{"compound": "YPt2AlSi", "space_group": "P4/nmm, no. 129", "method": "DFT (r2SCAN)", "states at Fermi level with spin-orbit coupling [per eV per atom]": 0.52, "cohesive energy with spin-orbit coupling [eV/atom]": 5.73}
{"compound": "TiMo3", "space_group": "P4/mmm, no. 123", "method": "SG4", "volume [Å³ per atom]": 15.3}